Task: estimate the r²SCAN+rVV10 result for electron self-trapping in MgSe$_2$Zn (Pmc2$_1$, no. 26) (remark: no self-trapped carrier was found).
Answer: E$_{trap}$ 0.00 eV

Q: What does PBEsol give for a neutral Sb interstitial in Sn6Sb2TeSe3 (P-1) (36-atom cell, from the pure elements) (remark: doubtful)?
A: The defect formation energy is 1.14 eV.

Q: What does r²SCAN+U give for CaF$_6$Fe (P-1, no. 2)?
A: The CBM effective mass is 13.00 m₀.

Q: What does rMS-RPBEl give for P$_3$SSc$_4$ (Cmmm, no. 65) (remark: doubtful: it includes the strain energy of another functional's geometry)?
A: The E$_{form}$ is -1.66 eV atom⁻¹.

Task: estimate the r²SCAN result for Cl$_3$La$_2$O$_6$TaTh (Pm, no. 6).
Answer: calculated band gap 4.68 eV

Q: What does r²SCAN with HSE06 band edges give for F replacing O (F$_{O}$) in CaO$_6$Y$_2$Zr (R3, no. 146) (Wyckoff position 9b at (0.06, 0.67, 0.27), most favourable chemical potential limit for the defect) (remark: further charges may be stable)?
A: The formation energy ΔE$_f$ with the Fermi level at the center of the bandgap is -0.88 eV.

Q: What does r²SCAN+U give for CaLa$_3$Mn$_2$NbO$_{12}$Ti (P2$_1$, no. 4)?
A: The G-modulus is 69 GPa and the Young's modulus (Y) is 179 GPa.

Task: estimate the r²SCAN result for HfMo$_4$Ti (F-43m, no. 216).
Answer: K$_0$ 204 GPa

Task: estimate the r²SCAN with HSE06 band edges result for Mo$_2$RuSe$_4$ (P-1, no. 2).
Answer: p-type pinning energy E$_{pin}$(p) − E$_{VBM}$ -0.55 eV and depth of the n-type pinning level below E$_C$ -0.27 eV

Task: estimate the r²SCAN result for Al$_3$InN$_4$ (Cm, no. 8).
Answer: phonon frequency ω of the mode with the highest Raman intensity 722 cm⁻¹, area percentage of the strongest Raman peak 26, absolute Raman efficiency of the dominant peak 120 ×10⁻⁹ per cm per sr, combined scattering efficiency of all Raman-active modes 480 ×10⁻⁹ per cm per sr and mean optical dielectric constant 4.81

Q: What does r²SCAN give for Ca3Sn (P63/m)?
A: The Bader partial charge averaged over Ca sites is 1.15 e and the Bader partial charge averaged over Sn sites is -2.73 e.

Task: estimate the r²SCAN+U result for F$_4$MnSn (P-1, no. 2).
Answer: energy above the hull (EAH) 18 meV atom⁻¹, density 4.73 g/cm^3 and formation energy with SOC -2.662 eV atom⁻¹